{"formula": "Cs5SiAs3", "sg": "Pnma, No. 62", "xc": "r2SCAN+SOC", "hole-band spin splitting [meV]": 0.00, "spin-splitting coefficient αVB [eV Å]": 0.00, "spin-splitting energy ΔE (CB) [meV]": 0.00, "conduction band spin splitting parameter αc [eV Å]": 0.00}
{"formula": "Fr3P2Cl9", "sg": "P-3m1, No. 164", "xc": "r2SCAN+SOC", "hole-band spin splitting [meV]": 0.00, "spin-splitting coefficient αVB [eV Å]": 0.00, "spin-splitting energy ΔE (CB) [meV]": 0.00, "conduction band spin splitting parameter αc [eV Å]": 0.00}
{"formula": "C14H14O2", "sg": "P-1, No. 2", "xc": "r2SCAN+SOC", "hole-band spin splitting [meV]": 0.00, "spin-splitting coefficient αVB [eV Å]": 0.00, "spin-splitting energy ΔE (CB) [meV]": 0.00, "conduction band spin splitting parameter αc [eV Å]": 0.00}
{"formula": "CsYGeI6", "sg": "P312, No. 149", "xc": "r2SCAN+SOC", "hole-band spin splitting [meV]": 140, "spin-splitting energy ΔE (CB) [meV]": 30}
{"formula": "C10H12MnO4P", "sg": "P-1", "xc": "r2SCAN+SOC", "hole-band spin splitting [meV]": 0.00, "spin-splitting coefficient αVB [eV Å]": 0.00, "spin-splitting energy ΔE (CB) [meV]": 0.00, "conduction band spin splitting parameter αc [eV Å]": 0.00}
{"formula": "LaSbO3", "sg": "P2_1/m, No. 11", "xc": "r2SCAN+SOC", "hole-band spin splitting [meV]": 0.00, "spin-splitting coefficient αVB [eV Å]": 0.00, "spin-splitting energy ΔE (CB) [meV]": 0.00, "conduction band spin splitting parameter αc [eV Å]": 0.00}
{"formula": "Ce4ThO10", "sg": "I4/m, No. 87", "xc": "r2SCAN+SOC", "hole-band spin splitting [meV]": 0.00, "spin-splitting coefficient αVB [eV Å]": 0.00, "spin-splitting energy ΔE (CB) [meV]": 0.00, "conduction band spin splitting parameter αc [eV Å]": 0.00}
{"formula": "CaYb(CN2)Br2", "sg": "Cm, No. 8", "xc": "r2SCAN+SOC", "hole-band spin splitting [meV]": 15, "spin-splitting coefficient αVB [eV Å]": 0.06, "spin-splitting energy ΔE (CB) [meV]": 0.00}
{"formula": "CoTeBr", "sg": "R3m, No. 160", "xc": "r2SCAN+SOC", "hole-band spin splitting [meV]": 140, "spin-splitting energy ΔE (CB) [meV]": 28}
{"formula": "YAB (YAl3(BO3)4)", "xc": "r2SCAN+SOC", "hole-band spin splitting [meV]": 0.00, "spin-splitting energy ΔE (CB) [meV]": 0.00}
{"formula": "KRhO2", "sg": "P63/mmc", "xc": "r2SCAN+SOC", "hole-band spin splitting [meV]": 0.00, "spin-splitting coefficient αVB [eV Å]": 0.00, "spin-splitting energy ΔE (CB) [meV]": 0.00, "conduction band spin splitting parameter αc [eV Å]": 0.00}
{"formula": "LiSr2TaN3F", "sg": "Pbca, No. 61", "xc": "r2SCAN+SOC", "hole-band spin splitting [meV]": 0.00, "spin-splitting coefficient αVB [eV Å]": 0.00, "spin-splitting energy ΔE (CB) [meV]": 0.00, "conduction band spin splitting parameter αc [eV Å]": 0.00}
{"formula": "CeH2Cl6", "sg": "C2/c, No. 15", "xc": "r2SCAN+SOC", "hole-band spin splitting [meV]": 0.00, "spin-splitting coefficient αVB [eV Å]": 0.00, "spin-splitting energy ΔE (CB) [meV]": 0.00, "conduction band spin splitting parameter αc [eV Å]": 0.00}
{"formula": "Ca2Bi10O17", "sg": "Cm, No. 8", "xc": "r2SCAN+SOC", "hole-band spin splitting [meV]": 5, "spin-splitting energy ΔE (CB) [meV]": 12, "conduction band spin splitting parameter αc [eV Å]": 0.25}
{"formula": "LiBaTaS4", "sg": "P2_1/m, No. 11", "xc": "r2SCAN+SOC", "hole-band spin splitting [meV]": 0.00, "spin-splitting coefficient αVB [eV Å]": 0.00, "spin-splitting energy ΔE (CB) [meV]": 0.00, "conduction band spin splitting parameter αc [eV Å]": 0.00}
{"formula": "BaScNpO6", "sg": "P-31c, No. 163", "xc": "r2SCAN+SOC", "hole-band spin splitting [meV]": 0.00, "spin-splitting coefficient αVB [eV Å]": 0.00, "spin-splitting energy ΔE (CB) [meV]": 0.00, "conduction band spin splitting parameter αc [eV Å]": 0.00}
{"formula": "C16H15N5O", "sg": "P-1, No. 2", "xc": "r2SCAN+SOC", "hole-band spin splitting [meV]": 0.00, "spin-splitting coefficient αVB [eV Å]": 0.00, "spin-splitting energy ΔE (CB) [meV]": 0.00, "conduction band spin splitting parameter αc [eV Å]": 0.00}
{"formula": "TlScGeSe3", "sg": "P2_1/m, No. 11", "xc": "r2SCAN+SOC", "hole-band spin splitting [meV]": 0.00, "spin-splitting coefficient αVB [eV Å]": 0.00, "spin-splitting energy ΔE (CB) [meV]": 0.00, "conduction band spin splitting parameter αc [eV Å]": 0.00}
{"formula": "KTl2CdCl5", "sg": "Immm, No. 71", "xc": "r2SCAN+SOC", "hole-band spin splitting [meV]": 0.00, "spin-splitting coefficient αVB [eV Å]": 0.00, "spin-splitting energy ΔE (CB) [meV]": 0.00, "conduction band spin splitting parameter αc [eV Å]": 0.00}
{"formula": "BiF5", "sg": "C2/c", "xc": "r2SCAN+SOC", "hole-band spin splitting [meV]": 0.00, "spin-splitting coefficient αVB [eV Å]": 0.00, "spin-splitting energy ΔE (CB) [meV]": 0.00, "conduction band spin splitting parameter αc [eV Å]": 0.00}
{"formula": "C3H4N4Na2O7", "sg": "C2/c, No. 15", "xc": "r2SCAN+SOC", "hole-band spin splitting [meV]": 0.00, "spin-splitting coefficient αVB [eV Å]": 0.00, "spin-splitting energy ΔE (CB) [meV]": 0.00, "conduction band spin splitting parameter αc [eV Å]": 0.00}
{"formula": "C16H24N6O6S2", "sg": "P-1, No. 2", "xc": "r2SCAN+SOC", "hole-band spin splitting [meV]": 0.00, "spin-splitting coefficient αVB [eV Å]": 0.00, "spin-splitting energy ΔE (CB) [meV]": 0.00, "conduction band spin splitting parameter αc [eV Å]": 0.00}
{"formula": "InHfTaO6", "sg": "P-31c", "xc": "r2SCAN+SOC", "hole-band spin splitting [meV]": 0.00, "spin-splitting coefficient αVB [eV Å]": 0.00, "spin-splitting energy ΔE (CB) [meV]": 0.00, "conduction band spin splitting parameter αc [eV Å]": 0.00}
{"formula": "Nb(PF6)F4", "sg": "P-1, No. 2", "xc": "r2SCAN+SOC", "hole-band spin splitting [meV]": 0.00, "spin-splitting coefficient αVB [eV Å]": 0.00, "spin-splitting energy ΔE (CB) [meV]": 0.00, "conduction band spin splitting parameter αc [eV Å]": 0.00}
{"formula": "ZnScInO4", "sg": "Imma", "xc": "r2SCAN+SOC", "hole-band spin splitting [meV]": 0.00, "spin-splitting coefficient αVB [eV Å]": 0.00, "spin-splitting energy ΔE (CB) [meV]": 0.00, "conduction band spin splitting parameter αc [eV Å]": 0.00}
{"formula": "Na2SrTa2O7", "sg": "I4/mmm", "xc": "r2SCAN+SOC", "hole-band spin splitting [meV]": 0.00, "spin-splitting coefficient αVB [eV Å]": 0.00, "spin-splitting energy ΔE (CB) [meV]": 0.00, "conduction band spin splitting parameter αc [eV Å]": 0.00}
{"formula": "CrO3", "sg": "P21/c", "xc": "r2SCAN+SOC", "hole-band spin splitting [meV]": 0.00, "spin-splitting coefficient αVB [eV Å]": 0.00, "spin-splitting energy ΔE (CB) [meV]": 0.00, "conduction band spin splitting parameter αc [eV Å]": 0.00}
{"formula": "BaB2Te2S6", "sg": "P-1", "xc": "r2SCAN+SOC", "hole-band spin splitting [meV]": 0.00, "spin-splitting coefficient αVB [eV Å]": 0.00, "spin-splitting energy ΔE (CB) [meV]": 0.00, "conduction band spin splitting parameter αc [eV Å]": 0.00}
{"formula": "C10H18P2Sn", "sg": "C2/c, No. 15", "xc": "r2SCAN+SOC", "hole-band spin splitting [meV]": 0.00, "spin-splitting coefficient αVB [eV Å]": 0.00, "spin-splitting energy ΔE (CB) [meV]": 0.00, "conduction band spin splitting parameter αc [eV Å]": 0.00}
{"formula": "GaSn4Sb5", "sg": "R3m", "xc": "r2SCAN+SOC", "hole-band spin splitting [meV]": 62, "spin-splitting energy ΔE (CB) [meV]": 0.00, "conduction band spin splitting parameter αc [eV Å]": 0.17}
{"formula": "Ba4InNbO8", "sg": "Cmmm, No. 65", "xc": "r2SCAN+SOC", "hole-band spin splitting [meV]": 0.00, "spin-splitting coefficient αVB [eV Å]": 0.00, "spin-splitting energy ΔE (CB) [meV]": 0.00, "conduction band spin splitting parameter αc [eV Å]": 0.00}
{"formula": "Li3RuH7", "sg": "P4_2/mnm, No. 136", "xc": "r2SCAN+SOC", "hole-band spin splitting [meV]": 0.00, "spin-splitting coefficient αVB [eV Å]": 0.00, "spin-splitting energy ΔE (CB) [meV]": 0.00, "conduction band spin splitting parameter αc [eV Å]": 0.00}